First-principles data

Q: What does r2SCAN give for Cs4CmO5 [#79]?
A: The calculated band gap is 0.0 eV.

Task: estimate the HSE06 result for La3SnO6 [#36].
Answer: calculated band gap 0.0 eV

Task: estimate the PBEsol result for AlZr4N3 [#194].
Answer: calculated band gap 0.0 eV

Q: What does LDA give for Cd5S2Se2Te [I-4m2]?
A: The calculated band gap is 0.3 eV.

Task: estimate the LDA (VWN) result for a (010) film of VNi2Ge (roughly 8 angstroms thick, using the ordered phase's crystallographic axes, outermost nickel atoms replaced by palladium).
Answer: calculated band gap 0.0 eV

Q: What does WC give for AlBiO3 [#12]?
A: The calculated band gap is 2.0 eV.

Task: estimate the HSE06 result for PtCuZn3 [C2/c].
Answer: calculated band gap 0.0 eV

Task: estimate the evGW0@PBEsol result for Ge2SnSiO8 [#47] (+1% uniaxial strain parallel to [001]).
Answer: calculated band gap 4.0 eV

Task: estimate the r2SCAN result for Na2Pd3O4 [#71] (-2% uniaxial strain parallel to [001]).
Answer: calculated band gap 0.6 eV

Task: estimate the RS-DDH result for ordered AlP0.75As0.25 [#160] (biaxially strained by -1.5% in the (0001) plane, cell otherwise fixed).
Answer: calculated band gap 2.0 eV

Q: What does r2SCAN+rVV10 give for OsCl3 [#166]?
A: The calculated band gap is 0.4 eV.

Q: What does HSE06 give for Sc3CuSiS7 [#173] (applied [1-100]–[11-20] shear of +3.38%)?
A: The calculated band gap is 2.6 eV.